Simulation summary

r2SCAN run on Pd2TaTi [P4/mmm] finished: number of 3d electrons per titanium atom in filled states = 2.8, band center ε_3d − EF of occupied Ti states = -1.77 eV, number of 5d electrons per tantalum atom in filled states = 4.0, band center ε_5d − EF of occupied Ta states = -2.39 eV, number of 4d electrons per palladium atom in filled states = 9.2, band center ε_4d − EF of occupied Pd states = -3.88 eV
r2SCAN run on Zn13Mg3 [Amm2] finished: number of 3d electrons per zinc atom in filled states = 10, band center ε_3d − EF of occupied Zn states = -7.79 eV
r2SCAN+rVV10 run on CdCsIBr2 [P2_1/m] finished: number of 4p electrons per bromine atom in filled states = 5.7, mean energy of the filled bromine 4p states measured from the valence band edge = -1.30 eV
r2SCAN run on TiBeLaN3 [P2_1/m] finished: number of 2p electrons per nitrogen atom in filled states = 4.1, mean energy of the filled nitrogen 2p states measured from the valence band edge = -2.59 eV
r2SCAN+rVV10 run on Ba2RhIrGe2 [P-4m2] finished: number of 5p electrons per barium atom in filled states = 6.0, band center ε_5p − EF of occupied Ba states = -14.13 eV, number of 4d electrons per rhodium atom in filled states = 8.4, band center ε_4d − EF of occupied Rh states = -2.86 eV, number of 5d electrons per iridium atom in filled states = 8.2, band center ε_5d − EF of occupied Ir states = -3.08 eV
r2SCAN run on Pt2HoSi2 [P4/nmm] finished: number of 5d electrons per holmium atom in filled states = 2.2, band center ε_5d − EF of occupied Ho states = -3.06 eV, number of 5d electrons per platinum atom in filled states = 8.9, band center ε_5d − EF of occupied Pt states = -4.68 eV, number of 3p electrons per silicon atom in filled states = 2.9, band center ε_3p − EF of occupied Si states = -4.46 eV
r2SCAN+rVV10 run on UFr2S4 [I4/mmm] finished: number of 6d electrons per uranium atom in filled states = 3.0, number of 5f electrons per uranium atom in filled states = 2.8, mean energy of the filled uranium 5f states measured from the valence band edge = -1.32 eV, number of 3p electrons per sulfur atom in filled states = 4.5, mean energy of the filled sulfur 3p states measured from the valence band edge = -1.68 eV
r2SCAN run on Ba2RhPtGa6 [R-3m] finished: number of 5p electrons per barium atom in filled states = 5.9, band center ε_5p − EF of occupied Ba states = -13.91 eV, number of 4d electrons per rhodium atom in filled states = 8.4, band center ε_4d − EF of occupied Rh states = -2.94 eV, number of 5d electrons per platinum atom in filled states = 9.0, band center ε_5d − EF of occupied Pt states = -3.69 eV
r2SCAN+rVV10 run on NaH6TeO6F [R3] finished: number of 2p electrons per oxygen atom in filled states = 5.0, mean energy of the filled oxygen 2p states measured from the valence band edge = -2.19 eV, number of 2p electrons per fluorine atom in filled states = 5.7, mean energy of the filled fluorine 2p states measured from the valence band edge = -1.43 eV
r2SCAN+rVV10 run on MnV2Te6 [C2/m] finished: number of 5p electrons per tellurium atom in filled states = 4.3, band center ε_5p − EF of occupied Te states = -2.86 eV
r2SCAN+U+rVV10 run on CuKRbCl4 [P2_1/m] finished: number of 3p electrons per chlorine atom in filled states = 5.7, mean energy of the filled chlorine 3p states measured from the valence band edge = -1.46 eV
r2SCAN run on Zn2MgSr [P6_3/mmc] finished: number of 3d electrons per zinc atom in filled states = 10, band center ε_3d − EF of occupied Zn states = -7.47 eV
r2SCAN run on ZrMnAu6 [C2/m] finished: number of 4d electrons per zirconium atom in filled states = 3.1, band center ε_4d − EF of occupied Zr states = -3.09 eV, number of 3d electrons per manganese atom in filled states = 5.4, band center ε_3d − EF of occupied Mn states = -3.64 eV, number of 5d electrons per gold atom in filled states = 9.7, band center ε_5d − EF of occupied Au states = -4.87 eV
r2SCAN+rVV10 run on C6H10O3N2·H2O [P1] finished: number of 2p electrons per nitrogen atom in filled states = 3.8, mean energy of the filled nitrogen 2p states measured from the valence band edge = -5.13 eV
r2SCAN run on GdNiGe3 [Cmmm] finished: number of 4s electrons per germanium atom in filled states = 1.4, band center ε_4s − EF of occupied Ge states = -9.09 eV, number of 4p electrons per germanium atom in filled states = 2.8, band center ε_4p − EF of occupied Ge states = -3.64 eV
r2SCAN run on TiBaS3 [Cc] finished: number of 5p electrons per barium atom in filled states = 6.0, mean energy of the filled barium 5p states measured from the valence band edge = -12.62 eV, number of 3d electrons per titanium atom in filled states = 2.7, number of 3p electrons per sulfur atom in filled states = 4.9, mean energy of the filled sulfur 3p states measured from the valence band edge = -2.30 eV
r2SCAN+rVV10 run on C10H22Cl4N2Pt [P2_1/c] finished: number of 2p electrons per carbon atom in filled states = 3.0, mean energy of the filled carbon 2p states measured from the valence band edge = -5.36 eV, number of 3p electrons per chlorine atom in filled states = 5.5, mean energy of the filled chlorine 3p states measured from the valence band edge = -2.52 eV
r2SCAN+rVV10 run on C29H33BNO2P [P1] finished: number of 3p electrons per phosphorus atom in filled states = 2.3, mean energy of the filled phosphorus 3p states measured from the valence band edge = -4.91 eV, number of 2p electrons per oxygen atom in filled states = 4.4, mean energy of the filled oxygen 2p states measured from the valence band edge = -4.25 eV, number of 2p electrons per nitrogen atom in filled states = 3.6, mean energy of the filled nitrogen 2p states measured from the valence band edge = -3.90 eV
r2SCAN run on ZnIrCa3 [P2_1/c] finished: number of 5d electrons per iridium atom in filled states = 8.8, band center ε_5d − EF of occupied Ir states = -2.07 eV, number of 3d electrons per zinc atom in filled states = 10, band center ε_3d − EF of occupied Zn states = -7.32 eV
r2SCAN run on Ga4RhNi3Y2 [P-4m2] finished: number of 4d electrons per yttrium atom in filled states = 2.0, band center ε_4d − EF of occupied Y states = -2.60 eV, number of 3d electrons per nickel atom in filled states = 8.9, band center ε_3d − EF of occupied Ni states = -1.91 eV, number of 4d electrons per rhodium atom in filled states = 8.4, band center ε_4d − EF of occupied Rh states = -2.69 eV
r2SCAN run on Mg3Nd [Fm-3m] finished: number of 5d electrons per neodymium atom in filled states = 3.4, band center ε_5d − EF of occupied Nd states = -1.44 eV
r2SCAN run on Th4P3S [R-3m] finished: number of 6d electrons per thorium atom in filled states = 2.7, band center ε_6d − EF of occupied Th states = -3.29 eV, number of 5f electrons per thorium atom in filled states = 0.6, band center ε_5f − EF of occupied Th states = -1.98 eV, number of 3p electrons per phosphorus atom in filled states = 3.6, band center ε_3p − EF of occupied P states = -3.25 eV
r2SCAN run on TiZr3Sb2 [Immm] finished: number of 4d electrons per zirconium atom in filled states = 3.3, band center ε_4d − EF of occupied Zr states = -1.95 eV, number of 3d electrons per titanium atom in filled states = 2.9, band center ε_3d − EF of occupied Ti states = -1.46 eV, number of 5s electrons per antimony atom in filled states = 1.4, band center ε_5s − EF of occupied Sb states = -10.47 eV
r2SCAN run on AgTl3Na4O8 [C2/m] finished: number of 6s electrons per thallium atom in filled states = 0.8, mean energy of the filled thallium 6s states measured from the valence band edge = -5.05 eV, number of 6p electrons per thallium atom in filled states = 0.7, mean energy of the filled thallium 6p states measured from the valence band edge = -2.75 eV, number of 4d electrons per silver atom in filled states = 9.1, mean energy of the filled silver 4d states measured from the valence band edge = -3.96 eV
r2SCAN+rVV10 run on TiHfSe4 [P2/m] finished: number of 5d electrons per hafnium atom in filled states = 2.7, number of 3d electrons per titanium atom in filled states = 2.6, mean energy of the filled titanium 3d states measured from the valence band edge = -3.00 eV, number of 4p electrons per selenium atom in filled states = 4.5, mean energy of the filled selenium 4p states measured from the valence band edge = -2.93 eV
r2SCAN run on Nb3MgBi6O18 [P1] finished: number of 6s electrons per bismuth atom in filled states = 1.7, mean energy of the filled bismuth 6s states measured from the valence band edge = -8.03 eV, number of 6p electrons per bismuth atom in filled states = 1.3, mean energy of the filled bismuth 6p states measured from the valence band edge = -3.50 eV, number of 4d electrons per niobium atom in filled states = 2.5, mean energy of the filled niobium 4d states measured from the valence band edge = -3.99 eV
r2SCAN+rVV10 run on C8H8N2S2 [P2_1/c] finished: number of 2p electrons per carbon atom in filled states = 2.7, mean energy of the filled carbon 2p states measured from the valence band edge = -5.37 eV, number of 1s electrons per hydrogen atom in filled states = 0.6, mean energy of the filled hydrogen 1s states measured from the valence band edge = -7.02 eV, number of 2p electrons per nitrogen atom in filled states = 4.0, mean energy of the filled nitrogen 2p states measured from the valence band edge = -6.32 eV
r2SCAN run on BiScO3 [R3c] finished: number of 2p electrons per oxygen atom in filled states = 5.0, mean energy of the filled oxygen 2p states measured from the valence band edge = -2.16 eV
r2SCAN run on AgScLa2 [Imm2] finished: number of 4d electrons per silver atom in filled states = 9.7, band center ε_4d − EF of occupied Ag states = -5.06 eV
r2SCAN run on GaFeMnTa [F-43m] finished: number of 4s electrons per gallium atom in filled states = 1.2, band center ε_4s − EF of occupied Ga states = -7.81 eV, number of 4p electrons per gallium atom in filled states = 2.8, band center ε_4p − EF of occupied Ga states = -3.62 eV
r2SCAN run on NaSnAsO7C [P2_1] finished: number of 4s electrons per arsenic atom in filled states = 0.5, mean energy of the filled arsenic 4s states measured from the valence band edge = -9.28 eV, number of 4p electrons per arsenic atom in filled states = 1.2, mean energy of the filled arsenic 4p states measured from the valence band edge = -5.28 eV, number of 2p electrons per oxygen atom in filled states = 4.9, mean energy of the filled oxygen 2p states measured from the valence band edge = -2.87 eV
r2SCAN+rVV10 run on BaSr2MgCl8 [P2/m] finished: number of 5p electrons per barium atom in filled states = 6.0, mean energy of the filled barium 5p states measured from the valence band edge = -10.52 eV, number of 3p electrons per chlorine atom in filled states = 5.8, mean energy of the filled chlorine 3p states measured from the valence band edge = -1.18 eV